Calculated properties

Ba2Cd2Au4ZnAg in C222
functional: r2SCAN
volume of the unit cell: 493.9 Å³
number of formula units Z: 2

C18H4F10O6 in Aea2
functional: r2SCAN+rVV10
volume of the unit cell (152 atoms): 1696 Å³

tetragonal Co3 Fe2 Pt3 in P-4m2
functional: PBE
volume of the conventional unit cell: 105.0 Å³
number of atoms in the cell: 8

orthorhombic Cu2 Ni1 W1 in Pmmm
functional: LDA
unit cell volume (4 atoms): 47.71 Å³
volume per atom: 11.93 Å³

hexagonal aluminum nitride (AlN) in P-6m2
functional: RPBE
unit cell volume (Z = 1): 18.34 Å³
volume per atom: 9.172 Å³

monoclinic Al2 B1 Ga1 P4 in Pm
functional: LDA
unit cell volume: 140.6 Å³
number of formula units Z: 1

orthorhombic ruthenium trioxide (RuO3) in Cmc21
functional: r2SCAN+rVV10
volume of the conventional unit cell: 185.3 Å³
number of formula units Z: 4
volume per atom: 11.58 Å³

tetragonal Ge2 Ni2 Pd1 Ru1 in P4mm
functional: MACE-MPA-0 (machine-learned potential)
unit-cell volume (Z = 1): 80.50 Å³